DFT results

MgCu<sub>2</sub>S<sub>2</sub> [P-4m2, no. 115] was studied in r2SCAN meta-GGA, where its cell volume V equals 85.74 Å³, its number of formula units Z equals 1 and its volume per atom equals 17.15 Å³.
Co<sub>3</sub>Pt<sub>5</sub> [P4/mmm, no. 123] was studied in PET-OMat-S (machine-learned potential), where its cell volume V equals 112.0 Å³ and its number of atoms in the cell equals 8.
Within rigid-ion Morse (force field), Sc<sub>2</sub>Zr<sub>2</sub>O<sub>7</sub> [C2/m, no. 12] is found to have a cell volume V (22 atoms) of 331.2 Å³.
Within r2SCAN+SOC, TaAgCu<sub>4</sub> [F-43m, no. 216] is found to have a cell volume V (24 atoms) of 316.0 Å³.
Mg4RuRhIrAu [P2/m] was studied in PET-OMAD-S (machine-learned potential), where its cell volume V (16 atoms) equals 240.8 Å³.
Within r2SCAN meta-GGA, Li<sub>4</sub>Tl<sub>3</sub>Pb [I4/mmm, no. 139] is found to have a cell volume V of 336.3 Å³ and a number of atoms in the cell of 16.
Within r2SCAN meta-GGA, YHf<sub>4</sub>N [C2/c, no. 15] is found to have a cell volume V of 489.1 Å³ and a number of atoms in the cell of 24.
Within r2SCAN+rVV10, B2 TiRu [Pm-3m, no. 221] is found to have a cell volume V of 28.77 Å³, a number of atoms in the cell of 2 and a volume per atom of 14.39 Å³.
In<sub>8</sub>GaSn<sub>5</sub> [I-4, no. 82] was studied in r2SCAN meta-GGA, where its cell volume V equals 766.6 Å³ and its number of formula units Z equals 2.
Zr<sub>2</sub>TaNbGe<sub>2</sub> [Immm, no. 71] was studied in HISS, where its cell volume V equals 220.9 Å³ and its number of formula units Z equals 2.
Within GGA-PBEsol, CsHg<sub>2</sub> [Imma, no. 74] is found to have a cell volume V of 424.2 Å³ and a number of atoms in the cell of 12.
Ti<sub>7</sub>C<sub>6</sub>Te [P6<sub>3</sub>/mmc, no. 194] was studied in GGA-PBEsol, where its cell volume V equals 312.5 Å³ and its number of atoms in the cell equals 28.
TiWS2Te2 [P3m1] was studied in r2SCAN+D3(BJ), where its cell volume V (Z = 1) equals 133.1 Å³.
FeTa2Se6 [Cmcm] was studied in r2SCAN+rVV10, where its cell volume V (Z = 4) equals 760.0 Å³.
Pb<sub>2</sub>SnSSe<sub>2</sub> [Imm2, no. 44] was studied in rev-vdW-DF2, where its cell volume V equals 347.8 Å³, its number of atoms in the cell equals 12 and its volume per atom equals 28.98 Å³.
Within GGA-PBEsol, ZnInAl3 [P-1] is found to have a cell volume V of 180.0 Å³, a number of atoms in the cell of 10 and a volume per atom of 18.00 Å³.